Ti3Al7 (I41/amd); r2SCAN; unit cell volume (40 atoms) 624.8 Å³
Ba2BiTaO6 (C2/m); MACE-MPA-0 (machine-learned potential); unit cell volume (Z = 2) 326.3 Å³; volume per atom 16.32 Å³
gamma-Ni2SiO4; PBEsol, at 300 K with vibrations, on the crystal relaxed again in that; unit cell volume (Z = 8) 520.2 Å³
ScSbO3 (R-3); r²SCAN+D4; unit cell volume (hexagonal axes) 485.4 Å³; number of formula units Z 6
Mg2Sc2Pt3 (R-3m); SCAN+rVV10; unit cell volume (hexagonal axes) 378.9 Å³; number of formula units Z 3; volume per atom 18.04 Å³
ScGe2TaO6 (P4/mmm); PBEsol; unit cell volume 126.8 Å³; number of formula units Z 1; volume per atom 12.68 Å³
HfNi2As2 (I4/mmm); r2SCAN; unit cell volume 147.9 Å³; number of atoms in the cell 10
Ca3N2 (Pbcn); r2SCAN; unit cell volume (20 atoms) 347.6 Å³
HfSSe (P3m1); r²SCAN+D3(BJ); unit cell volume (3 atoms) 70.84 Å³
La4BiAsSe2 (P2/m); r²SCAN+rVV10; unit cell volume (Z = 1) 243.8 Å³
Y3CoTe (P21/m); r²SCAN+rVV10; unit cell volume (Z = 2) 260.2 Å³
LaPdAs (P63/mmc); PBEsol; unit cell volume (6 atoms) 129.9 Å³
thiospinel NiFe2S4; r2SCAN; unit cell volume 835.0 Å³; number of atoms in the cell 56
ScRhCu2 (P4/mmm); LDA; unit cell volume (Z = 1) 53.15 Å³; volume per atom 13.29 Å³
Sr2RuTaO6 (P4/mmm); PBEsol; unit cell volume 125.8 Å³; number of formula units Z 1
L10 TiGa (P4/mmm); MACE-MPA-0 (machine-learned potential); unit cell volume 31.42 Å³; number of atoms in the cell 2; volume per atom 15.71 Å³
Ca4Ge2S3 (P-3m1); r²SCAN+rVV10; unit cell volume 204.6 Å³; number of atoms in the cell 9
TaIrRhCo (P-1); r2SCAN; unit cell volume (Z = 1) 54.97 Å³
L12 FePd3 (Pm-3m); r2SCAN; unit cell volume (Z = 1) 57.60 Å³
Cu2PbTiO4 (I-4m2); PBE; unit cell volume 211.9 Å³; number of atoms in the cell 16; volume per atom 13.24 Å³
LaMgRhGe2 (I-4m2); r2SCAN; unit cell volume 198.0 Å³; number of formula units Z 2
TaZrCrRu (P4mm); WC; unit cell volume 63.23 Å³; number of formula units Z 1; volume per atom 15.81 Å³
Ca2AuSb (P4/mmm); PET-OMat-S (machine-learned potential); unit cell volume 106.4 Å³; number of atoms in the cell 4
VNiCu (Imm2); LDA; unit cell volume (Z = 2) 65.95 Å³